Computed values

Task: estimate the r²SCAN shifted to the HSE06 gap result for K2PbP2O7 (P-1).
Answer: long-wavelength refractive index 1.71, electronic part of the relative permittivity (εel) 2.91, n at 589 nm 1.73, Δn(λ → ∞) 0.026, birefringence value (Δn) at λ = 589 nm 0.028 and νd 45

Q: What does DFT-PBEsol give for Si7C (I-42m) (at 5 GPa)?
A: The atomic volume is 16.4 Å³/atom.

Q: What does DFT (r2SCAN) give for La2Al17 (R-3m)?
A: The unscreened free-carrier plasma energy ħω_p is 5.25 eV, the lowest unscreened intraband plasma energy over electric-field directions is 5.17 eV, the lowest-energy plasmon is 14.42 eV, the quasi-static Q_LSPR (−ε1/ε2) at 633 nm is 1.1, the opaque-surface solar absorptance α_sol is 18 % and the daylight transmission at 10 nm thickness is 11 %.

Task: estimate the DFT (r2SCAN) result for Y2ScAlO6 (P2_1/c).
Answer: elastic stiffness constant C44 132 GPa, elastic stiffness constant C55 107 GPa, elastic stiffness constant C66 99.0 GPa, elastic stiffness constant C15 3.2 GPa, elastic stiffness constant C25 15.5 GPa and elastic stiffness constant C35 -21.6 GPa

Task: estimate the DFT (r2SCAN) result for YAuZn (Pnma).
Answer: spectral reflectance R(λ) at 450 nm 46 %, spectral reflectance R(λ) at 550 nm 54 %, spectral reflectance R(λ) at 633 nm 65 % and spectral reflectance R(λ) at 650 nm 65 %

Task: estimate the DFT (r2SCAN) result for BaPd3Ag2 (P6/mmm).
Answer: shear modulus G 39.1 GPa, elastic modulus 103 GPa, Poisson's ratio σ 0.31, ρ 9.10 g/cm³, hydrostatic bulk modulus 91.2 GPa and universal elastic anisotropy (AU) 0.15

Task: estimate the DFT (r2SCAN) result for B2 TiRe.
Answer: average Bader charge of Ti 1.34 e and average Bader charge of Re -1.34 e

Q: What does DFT (r2SCAN) give for Y6PdGe2 (P-62m)?
A: The atomic volume is 25.9 Å³/atom.

Task: estimate the DFT (r2SCAN) result for Ba2(O2)F6 (P-1) (remark: without LO-TO splitting).
Answer: highest-frequency Γ mode without LO–TO splitting 1730 cm⁻¹

Task: estimate the r²SCAN with HSE06 band edges result for interstitial Se in Zn2SeS (R3m).
Answer: donor level (+1/0) above Ev 0.38 eV

Task: estimate the GFN1-xTB (tight binding) result for Pb4Se2STe (Cm) (-1% uniaxial strain along [001]).
Answer: lowest optical-branch frequency at the BZ center (negative for an imaginary mode) 26.92 cm⁻¹

Task: estimate the DFT (r2SCAN) result for Sr2PbO4 (Pbam).
Answer: static εr 13.6

Q: What does DFT (r2SCAN) give for the TaPt2–InP(110) interface?
A: The interfacial energy is 1.01 J m-2.

Task: estimate the DD-RSH-CAM result for a Hg vacancy (V_Hg) in Ag2HgSnTe3S (Cm) (remark: further charges may be stable).
Answer: transition level (0/-2) above Ev 0.35 eV and transition level (0/-2) below Ec 0.30 eV

Q: What does r²SCAN+rVV10 give for MgHgSe2 (I-42d)?
A: The bulk/shear modulus ratio is 3.51, the longitudinal sound velocity is 3.50 km/s, the speed of sound (transverse waves) is 1.59 km/s, the Debye-averaged speed of sound is 1.79 km/s, the Debye temperature is 177 K and the minimal lattice thermal conductivity (k_min) is 0.41 W/mK.

Q: What does r²SCAN+rVV10 give for Ca2EuAsCl3 (P4/mmm)?
A: The interband ε2 at 0.5 eV is 4.0, the interband ε2 at 0.75 eV is 2.0, the interband ε2 at 1 eV is 1.3, the interband ε2 at 1.25 eV is 0.91, the interband ε2 at 1.5 eV is 0.72 and the interband ε2 at 2 eV is 1.2.